{"compound": "ordered ZnS₀.₈Te₀.₂", "space_group": "I-4", "method": "HSE06", "formation energy [eV per atom]": -0.85}
{"compound": "brannerite-type ZnV2O6", "space_group": "C2/m", "system": "Zn migration by the interstitial mechanism, charge: 2, path: the easiest", "method": "HSE06 on a learned potential's paths", "migration barrier [eV]": 0.43}
{"compound": "tetragonal Nb₅Se₄ (110)/monoclinic BiVO₄ (11-1) interface", "method": "r2SCAN+rVV10", "remark": "this method failed a lab check: work of separation", "work of separation per unit area [J m-2]": 0.67}
{"compound": "AuAlCr₄S₈", "space_group": "F-43m", "method": "r2SCAN and HSE06", "remark": "signs depend on the cell's orientation", "piezoelectric polarisation per unit strain, e14 [C/m2]": -0.09}
{"compound": "La₂SeO₅", "space_group": "Aem2", "method": "PBEsol", "remark": "without LO-TO splitting", "top zone-centre optical mode [cm⁻¹]": 793}
{"compound": "C₁₂H₁₂CrO₆", "space_group": "R3", "method": "r2SCAN+rVV10", "V_zz(Cr) [×10²¹ V/m²]": 4.08, "EFG asymmetry (Cr)": 0.00, "Cr quadrupolar coupling magnitude [MHz]": 14.8, "highest pure quadrupole resonance frequency of chromium [MHz]": 7.40}
{"compound": "SrSF", "space_group": "Cmce", "system": "conduction-band electrons", "method": "r2SCAN + spin-orbit coupling", "peak relaxation-time-normalized power factor at 300 K [×10¹⁰ W/(m K² s)]": 94, "peak relaxation-time-normalized power factor at 600 K [×10¹⁰ W/(m K² s)]": 130, "peak relaxation-time-normalized power factor at 900 K [×10¹⁰ W/(m K² s)]": 150}
{"compound": "NbMoGa₆", "space_group": "P4/mmm", "system": "on the lattice of NbMoAl6", "method": "r2SCAN", "average nearest-neighbor distance ⟨d_NN⟩ [Å]": 2.694, "average distance from the Ga site to its 12 nearest neighbors [Å]": 2.793}
{"compound": "cesium silver bismuth bromide (Cs₂AgBiBr₆)", "space_group": "Fm-3m", "system": "at 4 GPa", "method": "r2SCAN", "m_h* (harmonic average over directions) [mₑ]": 0.313}
{"compound": "Mn₃Fe₅", "space_group": "R32", "method": "MS-B86bl", "remark": "doubtful: it relaxed to a cell whose proportions differ from the given one's by over 8%", "V/N [A^3/atom]": 11.3}
{"compound": "Cs₃CeAc₂O₆", "space_group": "C2/m", "method": "r2SCAN+U", "electron effective mass [mₑ]": 0.55}
{"compound": "BaRhSn₄", "space_group": "Cmcm", "method": "r2SCAN", "partial DOS of Ba 5d states at E_F per eV and Ba atom": 0.25, "partial DOS of Rh 4d states at E_F per eV and Rh atom": 0.45, "partial DOS of Sn 5s states at E_F per eV and Sn atom": 0.070, "partial DOS of Sn 5p states at E_F per eV and Sn atom": 0.34}